compound & symmetry & functional & result \\
\hline
Cs$_2$S & Pbca & DFT-r2SCAN & cell volume V 1009 Å³; number of atoms in the cell 24 \\
Pt$_6$Fe & Immm & DFT-PBEsol & cell volume V (Z = 2) 204.6 Å³ \\
GaTi & Amm2 & DFT-HSE06 & cell volume V 187.4 Å³; number of formula units Z 6 \\
NbTaN$_2$ & Pmma & r²SCAN+SOC & cell volume V 84.95 Å³; number of formula units Z 2; volume per atom 10.62 Å³ \\
rock-salt HfN & Fm-3m & RPBE & cell volume V (Z = 4) 94.83 Å³ \\
Hf$_3$Si$_2$ & P4/mbm & DFT-PBEsol & cell volume V 175.6 Å³; number of formula units Z 2; volume per atom 17.56 Å³ \\
NiLa$_2$SiI$_2$ & P3m1 & r²SCAN+rVV10 & cell volume V 181.0 Å³; number of formula units Z 1 \\
LuZn11 & Pm-3m & DFT-r2SCAN & cell volume V (36 atoms) 551.2 Å³; volume per atom 15.31 Å³ \\
La3InSn2 & Pnma & DFT-r2SCAN & cell volume V 781.9 Å³; number of formula units Z 4; volume per atom 32.58 Å³ \\
cubic Cu$_3$N & - & PET-OMAD-S+D3(BJ) (machine-learned potential) & cell volume V 51.93 Å³; number of formula units Z 1 \\
ideal β-cristobalite GeO$_2$ & Fd$\bar{3}$m & PET-OMAD-S (machine-learned potential) & cell volume V 501.2 Å³; number of atoms in the cell 24 \\
Zr2NTe2 & P-3m1 & DFT-r2SCAN & cell volume V (5 atoms) 111.2 Å³ \\
Au$_2$Sr & P6/mmm & vdW-DF & cell volume V (3 atoms) 82.77 Å³ \\
Fe$_2$Ba$_3$O$_5$ & Immm & r²SCAN+U & cell volume V (Z = 2) 337.0 Å³ \\
PbInPd & Ima2 & DFT-r2SCAN & cell volume V (Z = 4) 262.1 Å³ \\
RuZrPbBaO$_6$ & P4mm & SevenNet-0 (machine-learned potential) & cell volume V (10 atoms) 143.2 Å³ \\
ZnMnNiSr & R3m & DFT-r2SCAN & cell volume V (hexagonal axes, Z = 3) 258.9 Å³ \\
Sr$_3$STe$_2$ & P$\bar{3}$m1 & PET-OMAD-S (machine-learned potential) & cell volume V (Z = 1) 195.4 Å³ \\
AlLaSiO$_5$ & C2/c & MACE-MPA-0 (machine-learned potential) & cell volume V 375.6 Å³; number of formula units Z 4 \\
Zr4C2AsSe & P-6m2 & DFT-r2SCAN & cell volume V (Z = 1) 131.9 Å³ \\
Pt$_5$PdFe$_2$V & Fmm2 & MACE-MPA-0 (machine-learned potential) & cell volume V 523.2 Å³; number of atoms in the cell 36 \\
Mo$_3$Ta$_5$ & P4/mmm & PET-OMat-S (machine-learned potential) & cell volume V (Z = 1) 137.4 Å³ \\
Ir$_3$ZrMg$_2$ & Cmmm & DFT-r2SCAN & cell volume V 378.0 Å³; number of atoms in the cell 24; volume per atom 15.75 Å³ \\
CoLiCsF$_4$ & P4/mmm & DFT-PBE & cell volume V (7 atoms) 118.9 Å³ \\